DFT results

- (001) TaVB3 surface (Cmcm), 9.1 Å thick film: r2SCAN meta-GGA calculated band gap Eg 0.0 eV
- half-Heusler ZrRhSb, C_Sb center: r²SCAN with HSE06 band edges (remark: further charges may be stable) ZPL position for electron capture by a center of charge 0 1.26 eV, reorganisation energy λ for electron capture by a centre of charge 0 0.36 eV, average phonon energy ⟨ħω⟩ for electron trapping at a defect of charge 0 19 meV, Huang–Rhys factor (lower bound) for electron capture in the 0 charge state 18.8, classical energy barrier to non-radiative electron capture by the defect in charge state 0 0.57 eV, emission peak energy for radiative electron capture in charge state 0 0.90 eV
- Co2CrS4 (Imma): r2SCAN meta-GGA mean Co Bader volume 11.1 Å³, mean Cr Bader volume 9.3 Å³, mean S Bader volume 20.6 Å³
- ε-InSe: HSE06+SOC undoped Seebeck coefficient at 600 K in the density-of-states scattering model -917 uV/K, undoped Seebeck coefficient at 900 K in the density-of-states scattering model -624 uV/K